AlNbO4 [Pbcn] by r²SCAN -> mean Al on-site force constant 306 N/m, mean Nb on-site force constant 454 N/m, mean O on-site force constant 246 N/m